r2SCAN meta-GGA gives Sr5Si2Bi in I4/mcm, tetragonal a volume of the conventional unit cell (32 atoms) of 1088 Å³ and a volume per atom of 34.00 Å³. DFT (PBEsol) predicts that YSc2Al2N5 in R3m, rhombohedral has a volume of the unit cell (hexagonal axes) of 319.2 Å³ and a number of atoms in the cell of 30. MACE-MPA-0 (machine-learned potential) gives Sn3Ge2Si3 in P3m1, trigonal a unit cell volume of 210.6 Å³ and a number of formula units Z of 1. r2SCAN meta-GGA gives ErYIr2 in Fm-3m, cubic a unit cell volume of 313.0 Å³ and a number of formula units Z of 4. r2SCAN meta-GGA predicts that ScFeCo in Imma, orthorhombic has a volume of the conventional unit cell (12 atoms) of 170.9 Å³ and a volume per atom of 14.24 Å³. r2SCAN meta-GGA predicts that Mn5Al2Si3 in Pmmm, orthorhombic has a volume of the unit cell (10 atoms) of 126.8 Å³. HSE06 hybrid DFT predicts that Ag2AlGaS3Te in P1, triclinic has a unit-cell volume of 189.0 Å³ and a number of atoms in the cell of 8. PET-OMAD-S (machine-learned potential) predicts that In5As2Sb3 in R3m, rhombohedral has a cell volume (hexagonal axes) of 960.9 Å³ and a number of formula units Z of 3.